r²SCAN+rVV10 with HSE06 band edges run on La2SiO5 (10-1) with a CaPtO3 (010) overlayer finished: valence band offset (CaPtO3 relative to La2SiO5) = 1.49 eV, conduction band offset (CaPtO3 relative to La2SiO5) = -1.64 eV
r²SCAN+rVV10 run on americium monoantimonide(110) surface in #225, terminated by AmSb over AmSb finished: local magnetic moment of the topmost Am atoms = 6.50 μB
r2SCAN run on amorphous B38Mo62 (remark: a learned potential made the glass; this method failed its lab check) finished: κe + κL at 600 K = 10.9 W/(m·K)
r²SCAN+rVV10 and r²SCAN run on HgBeTe2 (mercury beryllium telluride) in #33 finished: elastic tensor component C44 = 20.5 GPa, elastic tensor component C55 = 19.8 GPa, elastic tensor component C66 = 24.0 GPa
r2SCAN run on Cu2FeS4Si in #121, at T = 300 K finished: lattice thermal conductivity along the a axis = 7.7 W/(m·K), κph ∥ b = 7.7 W/(m·K), κL along c = 7.1 W/(m·K)
r2SCAN run on YZnPO in R-3m finished: energy above the ground-state hull = 0.0 meV per atom, cohesive energy per atom = 5.04 eV per atom, density = 5.09 g cm⁻³
r²SCAN+rVV10 run on Y6Sb2AsSe3 in C2/m finished: plasma energy ħω_p = 3.64 eV, rms electron group velocity at EF = 6.19 ×10⁵ m/s, interconnect figure of merit ρλ = 24.3 ×10⁻¹⁶ Ω m², smallest intraband plasma frequency = 3.32 eV, max. plasma freq. = 3.94 eV, electrical resistivity times electron mean free path (ρ·λ) for transport along the best axis = 21.2 ×10⁻¹⁶ Ω m²
r²SCAN+rVV10 run on amorphous Ge31S50Se19 (remark: a learned potential made the glass; this method failed its lab check; its conductivities tend to be low) finished: Allen–Feldman thermal conductivity κAF at T = 600 K = 0.189 W/(m·K)
r²SCAN+rVV10 run on Br2PdS6 in #2 finished: bromine electric field gradient (Vzz) = 40.6 ×10²¹ V/m², Br quadrupolar asymmetry parameter ηQ = 0.09, modulus of the bromine nuclear quadrupole coupling e²Qq/h = 303 MHz, highest Br NQR frequency = 152 MHz
r2SCAN run on AuZn12Ga6 in R-3 finished: CIELAB lightness L* = 90, redness (a*) = 0.00, b* (CIELAB color) = -1, chroma in the CIE L*a*b* colour space = 2
r²SCAN+rVV10 run on Cs2TcP2 in Ibam finished: Tc 4d PDOS at EF (states/eV/Tc atom) = 1.43, P 3p PDOS at EF (states/eV/P atom) = 0.52
r²SCAN+rVV10 run on K2Pd3PtSe6 (potassium palladium platinum selenide) in #166 finished: potassium electric field gradient (Vzz) = -1.22 ×10²¹ V/m², K quadrupolar asymmetry parameter ηQ = 0.00, modulus of the potassium nuclear quadrupole coupling e²Qq/h = 1.78 MHz, highest K NQR frequency = 0.892 MHz, selenium electric field gradient (Vzz) = -8.48 ×10²¹ V/m², Se quadrupolar asymmetry parameter ηQ = 0.73
r²SCAN+rVV10 run on amorphous As24Ge9Sb21Se46 (remark: a learned potential made the glass) finished: harmonic specific heat at 100 K = 0.207 J/g·K, harmonic specific heat at 150 K = 0.244 J/g·K, harmonic specific heat at 200 K = 0.261 J/g·K, harmonic specific heat at 250 K = 0.270 J/g·K, harmonic specific heat at 300 K = 0.276 J/g·K, harmonic specific heat at 400 K = 0.281 J/g·K
r2SCAN run on Sc2InSe4 (scandium indium selenide) in #63 finished: ΔHf = -1.49 eV per atom
r²SCAN+rVV10 run on Tl8HgS4 (thallium mercury sulfide) in #166 finished: σ_abs/V for a small spherical nanoparticle in water at λ = 400–700 nm = 9.9 μm²/μm³, σ_abs/V for a small spherical nanoparticle in water at λ = 700–1350 nm = 2.3 μm²/μm³
r2SCAN run on Sr2MgIr2 intermetallic in #15 finished: number of electrons in occupied 5d states per Ir atom = 8.6, occupied Ir 5d band center relative to the Fermi level = -1.97 eV
PBEsol run on NaHSe in R-3m finished: ΔHf = -0.58 eV per atom; vs expt.: NaHSe (II, R-3m): formation enthalpy = -27.8 kcal/mol
r2SCAN run on FeRuIr intermetallic in #44 finished: iron electric field gradient (Vzz) = 1.86 ×10²¹ V/m², ruthenium electric field gradient (Vzz) = -0.91 ×10²¹ V/m², modulus of the ruthenium nuclear quadrupole coupling e²Qq/h = 10.2 MHz, highest Ru NQR frequency = 2.97 MHz
SevenNet-l3i5 (machine-learned potential) run on CdZnAlIn3O8 in R3m (remark: doubtful: the cell and its end members may not have kept one structure) finished: enthalpy of mixing ΔH_mix from the R3m end members CdZnIn4O8 and CdZnAl4O8 = 59.76 meV per atom
r2SCAN run on Ba2Sr3InAl5 intermetallic in #187, (0001) slab, terminated by half a layer of SrIn over Ba finished: surface energy = 0.66 J m⁻²
PBE0-1/3 run on NaCuCdS2 (sodium copper cadmium sulfide) in #156 finished: calculated minimum direct energy gap = 2.635 eV
r2SCAN run on YAgSnS4 (yttrium silver tin sulfide) in #74 finished: electron density-of-states effective mass = 0.20 m_0, conduction-band effective DOS at 300 K = 2.2e+18 per cm³, splitting between the lowest and second-lowest conduction bands = 0.23 eV, mh* = 0.75 m_0, mh* (DOS) = 1.5 m_0, effective density of states in the valence band at 300 K = 4.6e+19 per cm³
r2SCAN run on Ca3Mg3InGa2 intermetallic in #189 finished: average Bader volume of Ca = 15.7 Å³, average Bader volume of Mg = 11.1 Å³, average Bader volume of In = 54.0 Å³, average Bader volume of Ga = 46.3 Å³
PBEsol run on FeCo7Ni4 intermetallic in #8, nickel-site copper (Cu_Ni) (next to 3 Co, 2 Fe and 7 Ni), 1/12 substitution finished: DOS near EF (about ±0.4 eV) = 1.099 states/eV per atom, spin polarization P close to the Fermi level = -58.01 %, total magnetization of the cell = 48.89 μB, maximum local spin moment = 2.526 μB